compound, space group, method, result
tetragonal Zr4SiTe2, I4/mcm, r²SCAN, mean Bader basin volume (Zr) 17.0 Å³; mean Bader basin volume (Si) 19.4 Å³; mean Bader basin volume (Te) 34.9 Å³
monoclinic ordered Cs1.5Na0.5UTe3, C2/m, r2SCAN+rVV10, mean Bader basin volume (Cs) 40.5 Å³; mean Bader basin volume (Na) 10.6 Å³; mean Bader basin volume (U) 23.3 Å³; mean Bader basin volume (Te) 50.5 Å³
monoclinic Ca2YScS4, P2/m, r²SCAN, mean Bader basin volume (Ca) 13.0 Å³; mean Bader basin volume (Y) 14.9 Å³; mean Bader basin volume (Sc) 11.5 Å³; mean Bader basin volume (S) 28.8 Å³
triclinic C30H38N4O6S2, P-1, r2SCAN+rVV10, mean Bader basin volume (C) 10.5 Å³; mean Bader basin volume (H) 5.7 Å³; mean Bader basin volume (O) 18.4 Å³; mean Bader basin volume (N) 13.3 Å³; mean Bader basin volume (S) 5.2 Å³
tetragonal Tl3MnCl7, P4/mbm, r2SCAN+U+rVV10, mean Bader basin volume (Tl) 30.6 Å³; mean Bader basin volume (Mn) 8.2 Å³; mean Bader basin volume (Cl) 27.5 Å³
rhombohedral Pd3Zn2Al2, R-3m, r²SCAN, mean Bader basin volume (Pd) 21.1 Å³; mean Bader basin volume (Zn) 14.4 Å³; mean Bader basin volume (Al) 7.0 Å³
orthorhombic Zr2AlSe, Cmcm, r²SCAN, mean Bader basin volume (Zr) 17.1 Å³; mean Bader basin volume (Al) 20.2 Å³; mean Bader basin volume (Se) 25.9 Å³
tetragonal LuAu2, I4/mmm, r²SCAN, mean Bader basin volume (Lu) 13.5 Å³; mean Bader basin volume (Au) 22.9 Å³
monoclinic Ca2CoScO6, P21/c, r2SCAN+U, mean Bader basin volume (Ca) 11.3 Å³; mean Bader basin volume (Co) 6.3 Å³; mean Bader basin volume (Sc) 8.0 Å³; mean Bader basin volume (O) 12.4 Å³
orthorhombic YZrPt, Pnma, r²SCAN, mean Bader basin volume (Y) 16.7 Å³; mean Bader basin volume (Zr) 16.4 Å³; mean Bader basin volume (Pt) 35.6 Å³
monoclinic HfZr6Rh2, C2/m, r²SCAN, mean Bader basin volume (Hf) 18.1 Å³; mean Bader basin volume (Zr) 19.1 Å³; mean Bader basin volume (Rh) 25.3 Å³
monoclinic calcium selenite, P21/c, r2SCAN+rVV10, mean Bader basin volume (Ca) 12.3 Å³; mean Bader basin volume (Se) 16.9 Å³; mean Bader basin volume (O) 16.3 Å³
orthorhombic LiSr4Ag3, Pmm2, r²SCAN, mean Bader basin volume (Li) 4.6 Å³; mean Bader basin volume (Sr) 25.9 Å³; mean Bader basin volume (Ag) 47.8 Å³
monoclinic PbAcAgS3, P21/m, r2SCAN+rVV10, mean Bader basin volume (Ag) 18.9 Å³; mean Bader basin volume (Pb) 23.9 Å³; mean Bader basin volume (Ac) 24.5 Å³; mean Bader basin volume (S) 29.2 Å³
tetragonal ScPd2In4, P4/mmm, r²SCAN, mean Bader basin volume (Sc) 11.8 Å³; mean Bader basin volume (Pd) 22.0 Å³; mean Bader basin volume (In) 21.8 Å³
Cu3Mg2SbO6, R-3c, r²SCAN, mean Bader basin volume (Cu) 15.3 Å³; mean Bader basin volume (Mg) 4.6 Å³; mean Bader basin volume (Sb) 9.0 Å³; mean Bader basin volume (O) 13.0 Å³
Ce2MgCu2, P4/mbm, r²SCAN, mean Bader basin volume (Ce) 24.2 Å³; mean Bader basin volume (Mg) 16.4 Å³; mean Bader basin volume (Cu) 26.1 Å³
monoclinic Mg2PdGa, P21/m, r²SCAN, mean Bader basin volume (Mg) 6.7 Å³; mean Bader basin volume (Pd) 31.1 Å³; mean Bader basin volume (Ga) 26.1 Å³
hexagonal Ca3RuIn3Sn2, P-62m, r²SCAN, mean Bader basin volume (Ca) 14.7 Å³; mean Bader basin volume (Ru) 26.3 Å³; mean Bader basin volume (In) 26.4 Å³; mean Bader basin volume (Sn) 38.5 Å³
orthorhombic Sr3Al2O5Cl2, P212121, r²SCAN, mean Bader basin volume (Sr) 17.8 Å³; mean Bader basin volume (Al) 3.5 Å³; mean Bader basin volume (O) 17.4 Å³; mean Bader basin volume (Cl) 30.7 Å³
triclinic RuCl2F5, P-1, r2SCAN+rVV10, mean Bader basin volume (Ru) 9.7 Å³; mean Bader basin volume (Cl) 26.8 Å³; mean Bader basin volume (F) 14.6 Å³
AgBe4SbO7, P63mc, r²SCAN, mean Bader basin volume (Ag) 16.0 Å³; mean Bader basin volume (Be) 1.4 Å³; mean Bader basin volume (Sb) 8.5 Å³; mean Bader basin volume (O) 12.1 Å³
monoclinic Sr4Ca4Co7FeO24, Cm, r2SCAN+U, mean Bader basin volume (Sr) 14.7 Å³; mean Bader basin volume (Ca) 11.6 Å³; mean Bader basin volume (Co) 6.9 Å³; mean Bader basin volume (Fe) 6.5 Å³; mean Bader basin volume (O) 11.7 Å³
hexagonal YPd2Ga3, P6/mmm, r²SCAN, mean Bader basin volume (Y) 16.0 Å³; mean Bader basin volume (Pd) 19.1 Å³; mean Bader basin volume (Ga) 16.5 Å³
monoclinic CoTaSe2, P21/c, r2SCAN+rVV10, mean Bader basin volume (Co) 11.5 Å³; mean Bader basin volume (Ta) 13.6 Å³; mean Bader basin volume (Se) 26.3 Å³
orthorhombic BaSr2Au, Cmcm, r2SCAN+rVV10, mean Bader basin volume (Ba) 42.6 Å³; mean Bader basin volume (Sr) 37.2 Å³; mean Bader basin volume (Au) 53.7 Å³
tetragonal Er5Rh4Ge10, P4/mbm, r²SCAN, mean Bader basin volume (Er) 15.9 Å³; mean Bader basin volume (Rh) 19.8 Å³; mean Bader basin volume (Ge) 19.6 Å³
monoclinic C12H30I4N2, C2/m, r2SCAN+rVV10, mean Bader basin volume (C) 8.6 Å³; mean Bader basin volume (H) 6.5 Å³; mean Bader basin volume (N) 7.3 Å³; mean Bader basin volume (I) 50.7 Å³
rhombohedral Mg3HfNi8, R3m, r²SCAN, mean Bader basin volume (Mg) 5.6 Å³; mean Bader basin volume (Hf) 14.2 Å³; mean Bader basin volume (Ni) 15.5 Å³
monoclinic NiPdTaTe3, P21/m, r2SCAN+rVV10, mean Bader basin volume (Ni) 12.2 Å³; mean Bader basin volume (Pd) 19.0 Å³; mean Bader basin volume (Ta) 14.5 Å³; mean Bader basin volume (Te) 32.4 Å³
tetragonal Ca2NiO4, I4/mmm, r2SCAN+U, mean Bader basin volume (Ca) 11.5 Å³; mean Bader basin volume (Ni) 6.5 Å³; mean Bader basin volume (O) 12.7 Å³
orthorhombic BaSr2Ge4, Immm, r²SCAN, mean Bader basin volume (Ba) 28.1 Å³; mean Bader basin volume (Sr) 21.6 Å³; mean Bader basin volume (Ge) 31.9 Å³